crystal	symmetry	theory	remark	mean AM spin splitting at the HSE06 level [eV]
Gd2Ge2O7	P1	a test of r²SCAN's magnetic order (no splitting calculated)	not an altermagnet	0.000
monoclinic manganese gallium oxide Mn3Ga2O8	C2/m, #12	a test of r²SCAN's magnetic order (no splitting calculated)	not an altermagnet	0.000
monoclinic molybdenum oxide Mo2O5	C2/c, #15	a study of an altermagnet's splitting in HSE06 (with r²SCAN+U's k-mesh correction)	from a coarse k-mesh	0.280
CaMnSiO5	C2/c	a test of r²SCAN+U's magnetic order (no splitting calculated)	-	0.000
tetragonal chromium oxide CrO	P42/mmc, #131	a test of r²SCAN+U's magnetic order (no splitting calculated)	-	0.000